Computed values

Compound & Symmetry & System & Theory & Result & observed \\
\hline
WV2O6 & P4_2/mnm, No. 136 & - & r2SCAN+U & volumetric mass density 6.61 g/cm³; energy relative to competing phases -35 meV per atom & density = 6.64 g/cm³ (trirutile, powder, X-ray density) \\
Zn2InTaN4 & Pmn21 & at 600 K & r2SCAN & phonon frequency below which 50% of the heat is carried 60 cm-1; phonon frequency below which 90% of the heat is carried 150 cm-1 & - \\